Calculated properties

Q: What does DFT-r2SCAN give for BaSiO3 in R-3m?
A: The Δa/a$_0$ in percent at a ΔV/V$_0$ of 1% is 0.36 and the per cent change in c-axis length for a unit-cell volume change of 1 per cent is 0.27.